r2SCAN, for the best-conducting or the mean polarisation predicts that Sc5Zr5Ga6 (Amm2) (remark: above a zero of ε1 at 0.42 eV that is too damped to count) has a first plasmon energy Ep (best-conducting or mean polarisation) of 15.06 eV.